DFT results

At the r2SCAN level, Ga₆Pt₇Y₄ in Im3̄m, cubic shows a calculated density of 11.71 g cm⁻³, a cohesive energy of 5.44 eV atom⁻¹ and a density of states at the Fermi level of 0.29 per eV per atom.

At the r2SCAN level, Li₃PS₄ in P6₃mc, hexagonal shows a modulus of elasticity in shear of 13 GPa and a tensile modulus of 35 GPa. Experimentally, Li3PS4 (amorphous) has a Young's modulus of 23 GPa (75Li2S-25P2S5 glass, approximate, ultrasonic velocities).